[AM05] rubidium silver titanium fluoride RbAgTiF6 (space group #149): unit cell volume = 173.5 Å³, number of formula units Z = 1
[LDA] Sc6AlN7 (space group R-3m): unit cell volume (hexagonal axes, 42 atoms) = 440.2 Å³, volume per atom = 10.48 Å³
[r2SCAN+rVV10] indium gallium telluride In3GaTe4 (space group #194): unit cell volume (32 atoms) = 1093 Å³
[r2SCAN+rVV10] PbCm2Br2 (space group P-3m1): unit cell volume = 164.8 Å³, number of atoms in the cell = 5, volume per atom = 32.95 Å³